Simulation summary

With r2SCAN+rVV10, we obtain for Fe2CoNi [P4/mmm] a magnetic moment of 7.89 μB per formula unit.